RbCuThTe3 (Cmcm)
functional: r2SCAN+rVV10, without spin-orbit coupling, averaged at 300 K, over all directions
average hole effective mass: 0.75 m_e

BaCd3Sn4P8 (P-4)
functional: r2SCAN, averaged at 300 K, over all directions
average hole effective mass: 5.54 m_e

Sc$_3$InS$_6$ (I4$_1$/amd, no. 141)
functional: r2SCAN+rVV10, averaged at 300 K
average hole effective mass: 1.75 m_e